First-principles data

r²SCAN+U and HSE06 gives NiTa2O6 in P321 a high-frequency dielectric constant of 4.92, an ionic permittivity of 29.8, an optical refractive index of 2.22, a linear birefringence of 0.099, a R (below Eg) of 0.143 and an electronic polarisability of 13.3 Å³ per formula unit.
DFT-HSE06 gives Sr6Mn5O15 in R32 a high-frequency dielectric constant of 4.29, an optical refractive index of 2.07, a linear birefringence of 0.324, a R (below Eg) of 0.122 and an electronic polarisability of 41.8 Å³ per formula unit.
DFT-HSE06 predicts that cubic Cs3Sb has a high-frequency dielectric constant of 6.45, an optical refractive index of 2.54, a linear birefringence of 0.000, a R (below Eg) of 0.189 and an electronic polarisability of 28.9 Å³ per formula unit. Experiment gives Cs3Sb (phase not stated) a refractive index of 1.98 (at 405 nm).
DFT-r2SCAN predicts that Cs2TiGe3O9 in P63/m has a high-frequency dielectric constant of 3.48, an ionic permittivity of 8.33, an optical refractive index of 1.87, a linear birefringence of 0.100, a R (below Eg) of 0.091 and an electronic polarisability of 25.4 Å³ per formula unit.
DFT-HSE06 gives RbNdW2O8 in C2/c a high-frequency dielectric constant of 3.83, an optical refractive index of 1.96, a linear birefringence of 0.041, a R (below Eg) of 0.105 and an electronic polarisability of 19.5 Å³ per formula unit.
DFT-r2SCAN gives Bi2MgSnO6 in R3 a high-frequency dielectric constant of 5.12, an ionic permittivity of 29.3, an optical refractive index of 2.26, a linear birefringence of 0.058, a R (below Eg) of 0.150 and an electronic polarisability of 18.4 Å³ per formula unit.
DFT-r2SCAN predicts that CdAlSbTe in Pca21 has a high-frequency dielectric constant of 8.71, a frequency of the lowest Γ-point optical mode of 35 1/cm and a maximum phonon frequency ω_max of 327 1/cm.
DFT-HSE06 gives RbLiSO4 in P21/c a high-frequency dielectric constant of 2.18, an optical refractive index of 1.48, a linear birefringence of 0.004, a R (below Eg) of 0.037 and an electronic polarisability of 7.08 Å³ per formula unit.
DFT-HSE06 gives YVO4 in I41/amd a high-frequency dielectric constant of 3.74.
DFT-r2SCAN predicts that Cu2TeS3 in Cc has a high-frequency dielectric constant of 11.7, an ionic permittivity of 3.54, an optical refractive index of 3.41, a linear birefringence of 0.388, a R (below Eg) of 0.299 and an electronic polarisability of 22.5 Å³ per formula unit.
DFT-HSE06 predicts that HgTi2O5 in Cmcm has a high-frequency dielectric constant of 3.81, a frequency of the lowest Γ-point optical mode of -31 1/cm and a highest Γ-point phonon frequency including LO–TO splitting of 1057 1/cm.
DFT-HSE06 gives In2Sn3F8 in C2/c a high-frequency dielectric constant of 3.21, an optical refractive index of 1.79, a linear birefringence of 0.153, a R (below Eg) of 0.080 and an electronic polarisability of 28.8 Å³ per formula unit.
DFT-HSE06 predicts that Sr2(SO3)(SO4) in Cm has a high-frequency dielectric constant of 2.56, an optical refractive index of 1.60, a linear birefringence of 0.062, a R (below Eg) of 0.053 and an electronic polarisability of 13.4 Å³ per formula unit.
DFT-HSE06 predicts that Zn3(AsO4)2 in P21/c has a high-frequency dielectric constant of 2.99, an optical refractive index of 1.73, a linear birefringence of 0.056, a R (below Eg) of 0.072 and an electronic polarisability of 16.4 Å³ per formula unit.
DFT-r2SCAN predicts that CaBe2N2 in I4/mcm has a high-frequency dielectric constant of 4.77, an ionic permittivity of 9.22, an optical refractive index of 2.19, a linear birefringence of 0.039, a R (below Eg) of 0.138 and an electronic polarisability of 6.97 Å³ per formula unit.
DFT-r2SCAN gives HfO(SeO3) in Pnma a high-frequency dielectric constant of 3.65.